First-principles data

HSE06 predicts that Ca1 Ge4 O9 (P321) (carriers: electrons) has a least vertical distance from the electrons' band to the next, near its edge, in HSE06, up to 5 eV of 1.77 eV.